{"formula": "rock salt LaTe", "sg": "Fm-3m", "xc": "r2SCAN+rVV10", "energy above hull [meV/atom]": 0.0, "cohesive energy [eV/atom]": 5.21, "states at Fermi level [per eV per atom]": 0.69, "unenhanced Sommerfeld coefficient [mJ/(mol K²)]": 3.28, "density [g/cm³]": 6.56, "formation energy with spin-orbit coupling [eV/atom]": -1.836, "observed": "Sommerfeld coefficient 5.24 mJ/(mol K²) (NaCl type, separated from specific heat at medium temperatures), density 6.68 g/cm³ (cubic, theoretical density), formation enthalpy -279.2 kJ/mol (298 K, Knudsen effusion mass spectrometry)"}
{"formula": "RuMg2Y", "sg": "Cmcm", "xc": "DFT-r2SCAN", "energy above hull [meV/atom]": 47, "cohesive energy [eV/atom]": 3.61, "states at Fermi level [per eV per atom]": 0.59, "unenhanced Sommerfeld coefficient [mJ/(mol K²)]": 5.60, "density [g/cm³]": 4.64}
{"formula": "ilmenite NbLiO3", "xc": "DFT-r2SCAN", "vibrational entropy (50 K) [J/(mol K)]": 4.5, "vibrational entropy (100 K) [J/(mol K)]": 20.0, "vibrational entropy (200 K) [J/(mol K)]": 58.0, "vibrational entropy (298 K) [J/(mol K)]": 92.0, "vibrational entropy (600 K) [J/(mol K)]": 166.5, "vibrational entropy (1000 K) [J/(mol K)]": 227.0, "observed": "NbLiO3 (hexagonal, R3c): standard entropy 85.4 J/(mol K) (298 K)"}
{"formula": "SrFePtP2", "sg": "I-4m2", "xc": "PBEsol+DMFT", "electronic heat capacity coefficient γ [mJ/(mol K²)]": 14.135}
{"formula": "Mn2CoNi", "sg": "P4/mmm", "xc": "DFT-r2SCAN", "energy above hull [meV/atom]": 23, "cohesive energy [eV/atom]": 4.20, "states at Fermi level [per eV per atom]": 0.48, "unenhanced Sommerfeld coefficient [mJ/(mol K²)]": 4.56, "density [g/cm³]": 7.89}
{"formula": "CoTaP", "sg": "Pnma", "xc": "PBEsol+DMFT", "electronic heat capacity coefficient γ [mJ/(mol K²)]": 6.243}
{"formula": "MnCsS3", "sg": "P-1", "xc": "r2SCAN+rVV10", "vibrational entropy (50 K) [J/(mol K)]": 32.5, "vibrational entropy (100 K) [J/(mol K)]": 73.5, "vibrational entropy (200 K) [J/(mol K)]": 136.5, "vibrational entropy (298 K) [J/(mol K)]": 180.5, "vibrational entropy (600 K) [J/(mol K)]": 263.5, "vibrational entropy (1000 K) [J/(mol K)]": 326.5}
{"formula": "GaAuPdTi", "sg": "F-43m", "xc": "DFT-r2SCAN", "energy above hull [meV/atom]": 100, "cohesive energy [eV/atom]": 4.26, "states at Fermi level [per eV per atom]": 0.52, "unenhanced Sommerfeld coefficient [mJ/(mol K²)]": 4.92, "density [g/cm³]": 11.11, "formation energy with spin-orbit coupling [eV/atom]": -0.515}
{"formula": "AgLaBaO3", "sg": "P2_1/m", "xc": "DFT-r2SCAN", "isochoric heat capacity (50 K) [J/(mol K)]": 46.2, "isochoric heat capacity (100 K) [J/(mol K)]": 81.0, "isochoric heat capacity (200 K) [J/(mol K)]": 117.6, "isochoric heat capacity (298 K) [J/(mol K)]": 132.6, "isochoric heat capacity (600 K) [J/(mol K)]": 144.6, "isochoric heat capacity (1000 K) [J/(mol K)]": 147.6}
{"formula": "In3Ni2", "sg": "P-3m1", "case": "[11-20] axis strained uniaxially by +1.6%", "xc": "PBEsol+DMFT", "electronic heat capacity coefficient γ [mJ/(mol K²)]": 5.225}
{"formula": "VPd4Au", "sg": "Pmmm", "xc": "DFT-r2SCAN", "energy above hull [meV/atom]": 15, "cohesive energy [eV/atom]": 4.29, "states at Fermi level [per eV per atom]": 0.59, "unenhanced Sommerfeld coefficient [mJ/(mol K²)]": 8.40, "density [g/cm³]": 12.36, "formation energy with spin-orbit coupling [eV/atom]": -0.216}
{"formula": "MoCu3", "sg": "Fm-3m", "xc": "PBEsol+DMFT", "electronic heat capacity coefficient γ [mJ/(mol K²)]": 9.788}